Simulation summary

According to rev-vdW-DF2, α-TiNBr has a unit cell volume (6 atoms) of 110.0 Å³.
According to GGA-PBEsol, Au2Ga2Sb (No. 194) has a unit-cell volume (10 atoms) of 206.1 Å³ and a volume per atom of 20.61 Å³.
At the GGA-PBEsol level, ScAgZr2O6 (No. 121) shows a unit cell volume (Z = 2) of 248.4 Å³ and a volume per atom of 12.42 Å³.
At the r2SCAN+U level, SrFeTeO6 (No. 5) shows a unit cell volume (18 atoms) of 247.1 Å³ and a volume per atom of 13.73 Å³.